DFT results

With PBE+U, we obtain for sodium nickel fluoride (Na<sub>2</sub>Ni<sub>2</sub>F<sub>7</sub>) (Imma, No. 74) (remark: another spin order may be lower) a total spin moment per formula unit of 1.00 μB. Calculations on VRh5Zn2 (I4/mmm) with r2SCAN meta-GGA yield a total spin moment per formula unit of 0.00 μB.